DFT results

At the DFT (r2SCAN) level, InAl2C (P63/mmc) shows a volume of 15 Å³ per atom.